At the HSE06 with spin–orbit coupling level, electron carriers in monoclinic TlBa2(OH)7 (C2/c, No. 15) shows a thermopower at room temperature for a doping level of 1e+18 cm⁻³ of -408 μV K⁻¹, a thermopower at room temperature for a doping level of 1e+19 cm⁻³ of -217 μV K⁻¹ and a thermopower at room temperature for a doping level of 1e+20 cm⁻³ of -71 μV K⁻¹.
According to r2SCAN+rVV10, orthorhombic Ca2Sn(001) deposited on hexagonal AlN(11-20), fit 2 has a work of separation of 1.26 J m⁻², a closest atomic contact across the interface of 2.20 angstrom and a dipole potential step across the interface of -0.497 eV.